DFT results

r2SCAN meta-GGA run on Hf(AsO4)F (C2/m) finished: hole polaron binding energy (Fröhlich model) = 541 meV, electron polaron binding energy (Fröhlich model) = 240 meV
r2SCAN meta-GGA run on Si2ON2 (Cmc21) finished: hole polaron binding energy (Fröhlich model) = 326 meV, electron polaron binding energy (Fröhlich model) = 127 meV
r2SCAN meta-GGA run on TlDyP2Se6 (P21) finished: hole polaron binding energy (Fröhlich model) = 26 meV, electron polaron binding energy (Fröhlich model) = 30 meV
r2SCAN meta-GGA run on LiAlP2S6 (C2/c) finished: hole polaron binding energy (Fröhlich model) = 84 meV, electron polaron binding energy (Fröhlich model) = 65 meV
r2SCAN meta-GGA run on magnesium metasilicate post-perovskite finished: hole polaron binding energy (Fröhlich model) = 466 meV, electron polaron binding energy (Fröhlich model) = 179 meV
r2SCAN meta-GGA run on InGaO3 (R-3) finished: hole polaron binding energy (Fröhlich model) = 290 meV, electron polaron binding energy (Fröhlich model) = 73 meV